{"formula": "Mg3Ag7Ga2", "sg": "#139", "xc": "DFT-r2SCAN", "unscreened free-carrier plasma energy ħω_p [eV]": 7.30, "lowest unscreened intraband plasma energy over electric-field directions [eV]": 7.16, "ħω of the lowest plasmon [eV]": 9.56, "Q_LSP (−ε′/ε″) at 633 nm": 0.69, "solar absorptance of an opaque sample [%]": 24, "luminous transmittance of a 10 nm thick film [%]": 27}
{"formula": "Ti3NiIr2In2Ga", "sg": "Amm2", "xc": "DFT-r2SCAN", "unscreened free-carrier plasma energy ħω_p [eV]": 1.49, "lowest unscreened intraband plasma energy over electric-field directions [eV]": 1.00, "ħω of the lowest plasmon [eV]": 13.64, "solar absorptance of an opaque sample [%]": 43, "luminous transmittance of a 10 nm thick film [%]": 17, "spectral width of the indefinite-permittivity range [eV]": 0.00}